Computed values

- InN, (0001) plane strained biaxially by -0.8%: PBEsol on HSE06 bands + spin-orbit coupling (remark: doubtful) hole mobility μ⊥ at room temperature (perpendicular to the strain plane) 46.48 cm²/(V s); vs experiment: unstrained InN (wurtzite, P63mc): hole mobility = 30 cm²/(V s) (300 K)